First-principles data

With r2SCAN+SOC, we obtain for ordered In0.75Ga0.25As0.25P0.25Sb0.5 (Cm, no. 8) a heat of formation of -0.29 eV atom⁻¹.